{"formula": "La4P2SeBr", "sg": "P2/m", "xc": "r2SCAN+rVV10", "unscreened free-electron (Drude) plasma energy [eV]": 3.33, "minimum principal-axis bare plasma energy ħω_p,min [eV]": 2.53, "lowest bulk plasmon energy [eV]": 1.84, "width Δ(ħω) of the transparency band above the plasmon [eV]": 0.00, "solar absorptance of an opaque sample [%]": 54, "light transmittance τv of a 10 nm layer [%]": 80}
{"formula": "Ta2S3", "sg": "P21/m", "xc": "r2SCAN meta-GGA", "unscreened free-electron (Drude) plasma energy [eV]": 2.30, "minimum principal-axis bare plasma energy ħω_p,min [eV]": 1.19, "solar absorptance of an opaque sample [%]": 58, "light transmittance τv of a 10 nm layer [%]": 43, "mean interband ε″ (800–2500 nm)": 17}
{"formula": "LaRhIr", "sg": "Imma", "xc": "r2SCAN meta-GGA", "unscreened free-electron (Drude) plasma energy [eV]": 3.10, "minimum principal-axis bare plasma energy ħω_p,min [eV]": 3.02, "lowest bulk plasmon energy [eV]": 10.78, "plasmonic figure of merit −ε′/ε″ at 633 nm": 0.44, "solar absorptance of an opaque sample [%]": 36, "light transmittance τv of a 10 nm layer [%]": 20}
{"formula": "AuBi2As", "sg": "R3m", "xc": "r2SCAN+rVV10", "unscreened free-electron (Drude) plasma energy [eV]": 6.13, "minimum principal-axis bare plasma energy ħω_p,min [eV]": 5.55, "lowest bulk plasmon energy [eV]": 14.46, "plasmonic figure of merit −ε′/ε″ at 633 nm": 0.88, "solar absorptance of an opaque sample [%]": 22, "light transmittance τv of a 10 nm layer [%]": 13}